Simulation summary

At the r2SCAN with HSE06 band edges level, Li on Cd's site in CsCdP3O9 [Pnma] (remark: further charges may be stable) shows a trap level Et − Ev (0/-1) of 1.95 eV and a trap depth Ec − Et (0/-1) of 4.47 eV. At the HSE level, F incorporated on the S sublattice (F_S) in ordered CuGaTe0.5S1.5 [C2, no. 5] (Wyckoff site 4c, atomic coordinates 0.25, 0.28, 0.75) shows a trap level Et − Ev (+1/-1) of 1.21 eV and a trap depth Ec − Et (+1/-1) of 0.56 eV. According to r2SCAN with HSE06 band edges, N on the Al site (N_Al) in Al1 Ga2 N3 [Imm2, no. 44] has a trap level Et − Ev (+2/+1) of 0.98 eV, a trap depth Ec − Et (+2/+1) of 2.78 eV, a trap level Et − Ev (+1/0) of 2.26 eV, a trap depth Ec − Et (+1/0) of 1.51 eV, a trap level Et − Ev (0/-1) of 2.36 eV and a trap depth Ec − Et (0/-1) of 1.40 eV. According to HSE, La incorporated on the Ba sublattice (La_Ba) in barium hexafluoroplumbate (BaPbF6) [R-3, no. 148] (remark: further charges may be stable) has a trap level Et − Ev (+1/-1) of 4.27 eV and a trap depth Ec − Et (+1/-1) of 1.09 eV. At the HSE level, Ge on Si's site next to Mg on Si's site in 4H-SiC [P63mc] shows a trap level Et − Ev (+1/0) of 0.33 eV, a trap depth Ec − Et (+1/0) of 2.81 eV, a trap level Et − Ev (0/-1) of 0.68 eV, a trap depth Ec − Et (0/-1) of 2.46 eV, a trap level Et − Ev (-1/-2) of 1.21 eV and a trap depth Ec − Et (-1/-2) of 1.93 eV. According to HSE, interstitial Mg in Ca2MgAs2 [Cmc21] (remark: further charges may be stable) has a trap level Et − Ev (+2/+1) of 1.81 eV, a trap depth Ec − Et (+2/+1) of 0.09 eV, a trap level Et − Ev (+1/0) of 1.87 eV and a trap depth Ec − Et (+1/0) of 0.02 eV. According to r2SCAN with HSE06 band edges, Li incorporated on the Ca sublattice (Li_Ca) in K2NiF4-type dicalcium silicate [I4/mmm, no. 139] (remark: further charges may be stable) has a trap level Et − Ev (0/-1) of 0.93 eV and a trap depth Ec − Et (0/-1) of 5.20 eV. At the r2SCAN with HSE06 band edges level, a vacancy on the Ag sublattice (V_Ag) in delafossite silver indium oxide shows a trap level Et − Ev (0/-1) of 0.10 eV and a trap depth Ec − Et (0/-1) of 1.52 eV. At the HSE level, C on the B site (C_B) in B2 C1 S1 [I-42d, no. 122] shows a trap level Et − Ev (+1/-1) of 1.64 eV and a trap depth Ec − Et (+1/-1) of 0.58 eV. At the r2SCAN with HSE06 band edges level, a vacancy on the Se sublattice (V_Se) in Be1 Cu1 Ga1 Se3 [Cm, no. 8] (position 2a, x/a = 0.49, y/b = 0, z/c = 0.73) shows a trap level Et − Ev (0/-1) of 1.23 eV and a trap depth Ec − Et (0/-1) of 0.56 eV. At the r2SCAN with HSE06 band edges level, N on the Al site (N_Al) in CuAu-ordered Ga0.5Al0.5N [P-4m2, no. 115] shows a trap level Et − Ev (-1/-2) of 4.03 eV and a trap depth Ec − Et (-1/-2) of 0.14 eV. According to r2SCAN with HSE06 band edges, Al incorporated on the Hf sublattice (Al_Hf) in Cu2 Hf1 S1 Te2 [C2/m, no. 12] has a trap level Et − Ev (0/-1) of 0.02 eV and a trap depth Ec − Et (0/-1) of 0.38 eV. At the HSE level, interstitial S in SnS2 [Fd-3m] (remark: further charges may be stable) shows a trap level Et − Ev (+4/+2) of 0.44 eV, a trap depth Ec − Et (+4/+2) of 1.64 eV, a trap level Et − Ev (+2/0) of 0.93 eV and a trap depth Ec − Et (+2/0) of 1.14 eV. At the HSE level, a vacancy on the P sublattice (V_P) in Ba1 F1 P1 Zn1 [P4/nmm, no. 129] (remark: further charges may be stable) shows a trap level Et − Ev (+2/+1) of 0.09 eV, a trap depth Ec − Et (+2/+1) of 1.13 eV, a trap level Et − Ev (+1/0) of 1.21 eV and a trap depth Ec − Et (+1/0) of 0.01 eV. According to HSE, a native Mg interstitial (Mg_i) in Mg3 Se1 Te2 [Cc, no. 9] (remark: further charges may be stable) has a trap level Et − Ev (+2/+1) of 2.53 eV, a trap depth Ec − Et (+2/+1) of 0.67 eV, a trap level Et − Ev (+1/0) of 2.74 eV and a trap depth Ec − Et (+1/0) of 0.47 eV. At the HSE level, Pd incorporated on the Zr site (Pd_Zr) in Zr0.3333O0.6667 glass (⟨…⟩ over sites) (remark: this method failed its lab check; a learned potential made the glass) shows a trap level Et − Ev (+1/0) of 1.12 eV, a trap depth Ec − Et (+1/0) of 4.09 eV, a trap level Et − Ev (0/-1) of 1.85 eV, a trap depth Ec − Et (0/-1) of 3.36 eV, a trap level Et − Ev (-1/-2) of 2.06 eV and a trap depth Ec − Et (-1/-2) of 3.15 eV. According to DD-RSH-CAM, N incorporated on the O sublattice (N_O) in Ba2 O6 Sr1 Te1 [R-3, no. 148] has a trap level Et − Ev (0/-1) of 3.74 eV and a trap depth Ec − Et (0/-1) of 3.26 eV. According to HSE, interstitial H in MgZn2S3 [Imm2] has a trap level Et − Ev (+1/-1) of 2.18 eV and a trap depth Ec − Et (+1/-1) of 1.51 eV. According to HSE, C incorporated on the S sublattice paired with a vacancy on the S sublattice (C_S–V_S) in 2H-molybdenum disulfide has a trap level Et − Ev (0/-1) of 0.82 eV, a trap depth Ec − Et (0/-1) of 0.61 eV, a trap level Et − Ev (-1/-2) of 1.30 eV and a trap depth Ec − Et (-1/-2) of 0.14 eV. At the HSE level, F incorporated on the O sublattice (F_O) in Bi3 O7 Sb1 [P-1, no. 2] (2i position, fractional coordinates 0.47, 0.38, 0.18) shows a trap level Et − Ev (+1/-1) of 2.96 eV and a trap depth Ec − Et (+1/-1) of 0.57 eV. At the HSE level, O incorporated on the P sublattice (O_P) in ordered GaSb0.5P0.5 [I-42d, no. 122] shows a trap level Et − Ev (+1/-1) of 0.76 eV and a trap depth Ec − Et (+1/-1) of 0.84 eV. According to DD-RSH-CAM, Al on the Sc site (Al_Sc) in ordered Sc0.125Al0.875N [Cm, no. 8] has a trap level Et − Ev (+1/0) of 0.33 eV and a trap depth Ec − Et (+1/0) of 5.74 eV. According to DD-RSH-CAM, Sn incorporated on the In sublattice (Sn_In) in Cd1 In1 P1 S1 [R3m, no. 160] has a trap level Et − Ev (+1/0) of 1.77 eV and a trap depth Ec − Et (+1/0) of 0.01 eV. At the r2SCAN with HSE06 band edges level, Eu incorporated on the Pr sublattice (Eu_Pr) in Na1 O2 Pr1 [I41/amd, no. 141] (remark: 4f levels left out) shows a trap level Et − Ev (+1/0) of 0.86 eV, a trap depth Ec − Et (+1/0) of 3.87 eV, a trap level Et − Ev (0/-1) of 3.58 eV and a trap depth Ec − Et (0/-1) of 1.16 eV.